cubic thallium dodecahydro-closo-dodecaborate (Fm-3) was studied in r²SCAN, where its volume of the conventional unit cell equals 1227 Å³ and its number of formula units Z equals 4. Within GGA-PBEsol, calcite-type gallium borate (R-3c) is found to have a cell volume V (hexagonal axes, Z = 6) of 262.5 Å³ and a volume per atom of 8.751 Å³. orthorhombic Rh2NaO4 (Pnma) was studied in r²SCAN, where its conventional cell volume (Z = 4) equals 293.2 Å³ and its volume per atom equals 10.47 Å³. orthorhombic Al3Ga3P5As (Pmm2) was studied in MACE-MPA-0 (machine-learned potential), where its unit cell volume (12 atoms) equals 254.6 Å³. hexagonal Ag2Rb2SeTe (P-6m2) was studied in HSE06, where its unit cell volume equals 196.8 Å³ and its number of atoms in the cell equals 6. Within GGA-PBE, rock salt tin monosulfide (Fm-3m) is found to have a cell volume V of 198.9 Å³ and a number of formula units Z of 4. Within r²SCAN, Hf2TiTe3H6 (Cm) is found to have a unit cell volume (24 atoms) of 320.7 Å³. Within r²SCAN, orthorhombic ZnNiY2 (Amm2) is found to have a volume of the unit cell (8 atoms) of 174.1 Å³ and a volume per atom of 21.76 Å³. monoclinic CdCuGe3As5 (Cc) was studied in r2SCAN+rVV10, where its conventional cell volume (40 atoms) equals 918.8 Å³ and its volume per atom equals 22.97 Å³. perovskite KCuF3 (I4/mcm) was studied in BEEF-vdW, where its cell volume equals 297.8 Å³, its number of atoms in the cell equals 20 and its volume per atom equals 14.89 Å³. Within LAK, rhombohedral Zn4LiP3 (R3m) is found to have a unit cell volume (hexagonal axes, 24 atoms) of 432.5 Å³. orthorhombic SnCu2Sb (Amm2) was studied in PET-OMat-S (machine-learned potential), where its conventional cell volume equals 150.8 Å³ and its number of atoms in the cell equals 8. orthorhombic Au2BaP4 (Fddd) was studied in PET-OMAD-S (machine-learned potential), where its volume of the conventional unit cell equals 1235 Å³ and its number of atoms in the cell equals 56. chalcopyrite copper indium sulfide (I-42d) was studied in PET-OMat-S (machine-learned potential), where its unit-cell volume equals 347.6 Å³, its number of formula units Z equals 4 and its volume per atom equals 21.73 Å³. tetragonal PtPd4Ba2Sb3 (P-4m2) was studied in r²SCAN, where its conventional cell volume (Z = 1) equals 235.5 Å³ and its volume per atom equals 23.55 Å³. Within r²SCAN, orthorhombic RuCoSiP (Pmn21) is found to have a volume of the unit cell of 99.20 Å³, a number of atoms in the cell of 8 and a volume per atom of 12.40 Å³. Within r²SCAN, face-centered cubic cadmium is found to have a cell volume V (4 atoms) of 86.84 Å³. tetragonal Pb4GeS3Se2 (I4mm) was studied in LDA, where its volume of the unit cell (20 atoms) equals 492.4 Å³. rhombohedral YLaSbAs (R3m) was studied in MS0, where its unit cell volume (hexagonal axes, 12 atoms) equals 353.6 Å³. Within MACE-MPA-0 (machine-learned potential), cubic SnPd2Ag (F-43m) is found to have a unit cell volume of 278.7 Å³, a number of formula units Z of 4 and a volume per atom of 17.42 Å³. Within PET-OMAD-S (machine-learned potential), rhombohedral calcium cyanamide (R-3m) is found to have a unit cell volume (hexagonal axes) of 171.2 Å³ and a number of atoms in the cell of 12. Within optB86b-vdW, β-indium monoselenide is found to have a volume of the unit cell of 239.1 Å³, a number of formula units Z of 4 and a volume per atom of 29.89 Å³. Within HSE06, orthorhombic Al3CuRuPt (Pmm2) is found to have a unit cell volume (6 atoms) of 96.62 Å³ and a volume per atom of 16.10 Å³. rhombohedral ZrHf3C2 (R-3m) was studied in r2SCAN+rVV10, where its volume of the conventional unit cell (hexagonal axes) equals 596.2 Å³ and its number of formula units Z equals 6.